Simulation summary

1. Sr2Cr3As2O2 (I4/mmm, tetragonal), FM spin arrangement: PBEsol magnetization M 0.8 μB/atom
2. PtPdNi2 (R-3m, rhombohedral), (11-20) surface plane, 8.0-Å-thick slab: WC magnetization M 0.6 μB/atom
3. MnGeN2 (R-3m): MS2 (remark: not the ground state) magnetization M 0.0 μB/atom
4. PtIn2Se5 (C2/m, monoclinic): r²SCAN+rVV10 magnetization M 0.0 μB/atom
5. Ac2CuO4 (I4/mmm): r²SCAN magnetization M 0.0 μB/atom
6. La2MgMoO6 (P-1, triclinic): r²SCAN+U magnetization M 0.0 μB/atom
7. Fe2Co2Ge (R-3m, rhombohedral): r²SCAN magnetization M 1.7 μB/atom
8. normal spinel zinc ferrite: HSEsol magnetization M 1.4 μB/atom
9. CsHf9N12 (P31m): r²SCAN magnetization M 0.0 μB/atom
10. MnCo (Imma, orthorhombic): r²SCAN magnetization M 2.6 μB/atom
11. Gd3In5O12 (Ia-3d): r²SCAN magnetization M 1.1 μB/atom
12. Mn2HfSe4 (Cmmm, orthorhombic): r²SCAN magnetization M 0.0 μB/atom
13. sigma-nickel pyrophosphate: r²SCAN+rVV10 (remark: not the ground state) magnetization M 0.4 μB/atom
14. tin dioxide (Pnma, orthorhombic): r²SCAN magnetization M 0.0 μB/atom
15. Ba2LaCu2CoO7 (Pmmm, orthorhombic): r²SCAN magnetization M 0.0 μB/atom
16. 1T-zirconium disulfide: r²SCAN+rVV10 magnetization M 0.0 μB/atom
17. CsCu2NbTe4 (Ama2, orthorhombic): r²SCAN+rVV10 magnetization M 0.0 μB/atom
18. iron oxybromide (P2/c, monoclinic): B1WC magnetization M 0.0 μB/atom
19. Cu3CdTi4O12 (Im-3, cubic): r²SCAN+D4 (remark: in its own antiferromagnetic order) magnetization M 0.0 μB/atom
20. Co3Pt2 (P-3m1, trigonal), lattice fixed to that of Co3Ni2: PBEsol magnetization M 0.9 μB/atom
21. TlCrPuO6 (P-31c, trigonal): r²SCAN+U magnetization M 0.6 μB/atom
22. Fe2Cu4InGa (P4/mmm, tetragonal): PBEsol+SOC magnetization M 0.6 μB/atom
23. Zr7C2 (C2/m, monoclinic): r²SCAN magnetization M 0.0 μB/atom
24. Rb2AgNbS4 (Fddd, orthorhombic): HSEsol magnetization M 0.0 μB/atom
25. Sr2Mn2O4Se (Pnma, orthorhombic): r²SCAN magnetization M 0.0 μB/atom
26. Sc2Fe (C2/m): r²SCAN magnetization M 0.0 μB/atom
27. LaMn2SiN (Cmcm), +1.5% uniaxial strain along [100]: r²SCAN magnetization M 0.0 μB/atom
28. Pd6As (P4/mmm, tetragonal): r²SCAN magnetization M 0.0 μB/atom
29. Li2MnBr5 (Cm): r²SCAN magnetization M 0.0 μB/atom
30. KTlCdSe3 (Cc, monoclinic): r²SCAN+rVV10 magnetization M 0.0 μB/atom
31. Mn3Te2Cl4 (Pnnm, orthorhombic): r²SCAN+rVV10 magnetization M 0.0 μB/atom
32. BeAl2SiN4 (Pmn21): r²SCAN magnetization M 0.0 μB/atom